A15 V3Ir by PBE -> unit cell volume (Z = 2) 109.3 Å³
Sc2SbTe (space group P4/mmm) by r2SCAN+rVV10 -> unit cell volume 100.4 Å³, number of formula units Z 1, volume per atom 25.09 Å³
SrMgAu2Si2 (space group P-3m1) by SevenNet-0 (machine-learned potential) -> unit cell volume 126.0 Å³, number of atoms in the cell 6, volume per atom 21.00 Å³
SrMg2As2 (space group Pnma) by r²SCAN -> unit cell volume 500.4 Å³, number of formula units Z 4
ZrNbIr10 (space group C2/m) by PET-MAD-S 1.6 (machine-learned potential) -> unit cell volume 357.3 Å³, number of atoms in the cell 24
SiPH6Br (space group Cm) by r2SCAN+D4 -> unit cell volume (Z = 2) 270.7 Å³
Rh2BeGe (space group Fm-3m) by r²SCAN -> unit cell volume (Z = 4) 195.4 Å³, volume per atom 12.21 Å³
CoPt5 (space group P4/mmm) by BEEF-vdW (remark: doubtful) -> unit cell volume (6 atoms) 91.31 Å³
LiPtAl2 (space group Fm-3m) by LDA -> unit cell volume 214.4 Å³, number of atoms in the cell 16
Ba2MnF7 (space group P2_1/c) by r2SCAN+U -> unit cell volume 605.6 Å³, number of formula units Z 4
NaBi2H2I (space group P-3m1) by r²SCAN -> unit cell volume (Z = 1) 171.0 Å³
NaBaLaWO6 (space group F-43m) by r²SCAN -> unit cell volume 629.0 Å³, number of atoms in the cell 40
Gd3YO6 (space group R-3) by HSE06 -> unit cell volume (hexagonal axes) 933.6 Å³, number of formula units Z 6
Rb2HOBr (space group P2_1/m) by PBEsol -> unit cell volume 255.6 Å³, number of atoms in the cell 10, volume per atom 25.56 Å³
K2CrSe2 (space group Ibam) by r2SCAN+rVV10 -> unit cell volume 590.0 Å³, number of formula units Z 4, volume per atom 29.50 Å³
Mo3CB2 (space group Amm2) by PET-OMAD-S (machine-learned potential) -> unit cell volume 258.6 Å³, number of formula units Z 4
Bi (space group Im-3m) by MACE-MPA-0 (machine-learned potential) -> unit cell volume 62.77 Å³, number of atoms in the cell 2
CsRb2K2H5 (space group C2/m) by LDA -> unit cell volume 452.1 Å³, number of formula units Z 2
ZrNbC (space group R3m) by PET-OMAD-S (machine-learned potential) -> unit cell volume (hexagonal axes, Z = 3) 137.3 Å³
Ga2AlAs3 (space group Imm2) by GFN1-xTB (tight binding) -> unit cell volume 278.5 Å³, number of formula units Z 2, volume per atom 23.21 Å³
Ba2Li (space group I4/mcm) by LDA -> unit cell volume (Z = 4) 530.4 Å³
NbC (space group Cmcm) by RPBE -> unit cell volume 101.2 Å³, number of formula units Z 4, volume per atom 12.65 Å³
Bi2O2S (space group I4/mmm) by PET-OMat-S (machine-learned potential) -> unit cell volume 181.1 Å³, number of atoms in the cell 10
pyrite-type RuS2 by PET-OMat-S (machine-learned potential) -> unit cell volume (12 atoms) 180.4 Å³, volume per atom 15.03 Å³